Computed values

Compound & Space group & Method & Remark & Result \\
\hline
Co1 N2 Ti4 Zn1 & Amm2, no. 38 & HISS & - & volume of the unit cell (Z = 2) 187.4 Å³ \\
Mg3 Se2 Te1 & P3m1, no. 156 & r²SCAN & - & volume of the unit cell 171.9 Å³; number of formula units Z 1; volume per atom 28.65 Å³ \\
In2Al2PSb3 & Cmm2 & HSE & - & volume of the unit cell (16 atoms) 471.8 Å³ \\
S8 Sc5 Tl1 & C2/m, no. 12 & r²SCAN & - & volume of the unit cell (Z = 2) 630.6 Å³ \\
C$_{24}$H$_{18}$NPS & P$\bar{1}$, no. 2 & rVV10 & - & volume of the unit cell (90 atoms) 914.4 Å³ \\
Ge1 Hg1 Se1 & Cmme, no. 67 & r²SCAN+rVV10 & - & volume of the unit cell 284.2 Å³; number of atoms in the cell 12; volume per atom 23.68 Å³ \\
RhRu4 & R-3m & PET-OMat-S (machine-learned potential) & - & volume of the unit cell (hexagonal axes, 15 atoms) 207.9 Å³ \\
Au1 Fe1 Ga2 & P4/mmm, no. 123 & SevenNet-l3i5 (machine-learned potential) & - & volume of the unit cell 57.51 Å³; number of formula units Z 1 \\
Al1 N1 P1 Sb1 & P3m1, no. 156 & PBE+D3(BJ) & - & volume of the unit cell (4 atoms) 74.57 Å³ \\
Ca1 O7 Ti2 Zr1 & C2, no. 5 & rigid-ion Morse (force field) & doubtful: it relaxed to a cell whose proportions differ from the given one's by over 8% & volume of the unit cell 316.5 Å³; number of atoms in the cell 22; volume per atom 14.39 Å³ \\
H6 Rb2 Zr1 & Ama2, no. 40 & r²SCAN & - & volume of the unit cell (Z = 4) 525.6 Å³ \\
cubic CsGeI$_3$ & - & DFT-LDA & - & volume of the unit cell 189.7 Å³; number of atoms in the cell 5 \\
Sc3Zr3TaN8 & R-3m & r²SCAN & - & volume of the unit cell (hexagonal axes, Z = 3) 550.4 Å³ \\
Hf1 Pd1 Si1 & Pnma, no. 62 & GGA-PBE & - & volume of the unit cell 195.6 Å³; number of atoms in the cell 12; volume per atom 16.30 Å³ \\
Mg1 Sn3 & P6$_3$/mmc, no. 194 & GGA-PBEsol & - & volume of the unit cell 199.2 Å³; number of formula units Z 2 \\
Pb2HfTaO6 & P4/mmm & MACE-MPA-0 (machine-learned potential) & - & volume of the unit cell 140.4 Å³; number of atoms in the cell 10 \\